First-principles data

| Crystal | Symmetry | Method | Result |
|---|---|---|---|
| RhSF | P2₁/c, no. 14 | r2SCAN | bulk modulus B 120 GPa |
| Ba2IF3 | P-3m1 | r2SCAN | 5p-projected electron count per Ba site in the occupied bands 5.9; barium 5p band centre (filled states only, valence band top at zero) -10.77 eV; 5p-projected electron count per I site in the occupied bands 5.7; iodine 5p band centre (filled states only, valence band top at zero) -0.86 eV; 2p-projected electron count per F site in the occupied bands 5.8; fluorine 2p band centre (filled states only, valence band top at zero) -2.90 eV |